Rh9PdPt2 in P4/mmm / r2SCAN / formation energy per atom: 0.02 eV/atom
Fe3Rh in Fm-3m / r2SCAN / formation energy per atom: -0.14 eV/atom
ScPd2Ga4 in R-3m / PBEsol / formation energy per atom: -0.65 eV/atom
CaIn in I4/mmm / r2SCAN / formation energy per atom: -0.59 eV/atom
C6H10N3O6PZn in P-1 / r2SCAN+rVV10 / formation energy per atom: -0.77 eV/atom
MoSi2-type Hf2Cu / vdW-DF3-opt2 / formation energy per atom: -0.17 eV/atom
Sr2PdO3 in Imm2 / r2SCAN+rVV10 / formation energy per atom: -2.34 eV/atom
RbSnInBr4Cl2 in C2 / optPBE-vdW / formation energy per atom: -1.36 eV/atom
FeBi2F8 in C2/m / PBEsol / formation energy per atom: -2.25 eV/atom
Sc2O3 in C2/m / LDA / formation energy per atom: -3.87 eV/atom [measured: Sc2O3 (C-type (bcc), Ia-3): formation enthalpy -1909 kJ/mol (298.15 K)]
FeCo4 in I4/m / PET-OMat-S (machine-learned potential) / formation energy per atom: 0.03 eV/atom
CoPt4 in I4/m / r2SCAN / formation energy per atom: -0.08 eV/atom
InGa5As4 in R3m / r2SCAN+rVV10 / formation energy per atom: -0.29 eV/atom
Er2Ni12P7 in P-6 / r2SCAN / formation energy per atom: -0.82 eV/atom
TaSn3S2Se6 in P2/m, 2D sheet, 1-layer / TM (remark: doubtful: it includes the strain energy of another functional's geometry) / formation energy per atom: -0.50 eV/atom
PtAu2O5 in P21/m / r2SCAN / formation energy per atom: -0.27 eV/atom